Simulation summary

Compound, Functional, Remark, Vacuum work function of the separated metal slab [eV], W_sep (unrelaxed) [J/m²]
Cd3Ta on amorphous ZrO2, r2SCAN, a learned potential made the glass, 3.87, 0.728